Computed values

With r2SCAN, we obtain for Sc4TiO8 [C2/m] (remark: without LO-TO splitting) a highest Γ-point phonon frequency of 714 cm⁻¹.
Calculations on TiPt2Al5 [P2/m] with HSE06 (remark: without LO-TO splitting) yield a highest Γ-point phonon frequency of 393 cm⁻¹.
With r2SCAN, we obtain for orthorhombic Rb3TaSe2Po2 [Fmm2] (remark: without LO-TO splitting) a highest Γ-point phonon frequency of 282 cm⁻¹.
With PBEsol, we obtain for FeTe [P63/mmc] (on the lattice of PdTe) (remark: without LO-TO splitting) a highest Γ-point phonon frequency of 147 cm⁻¹.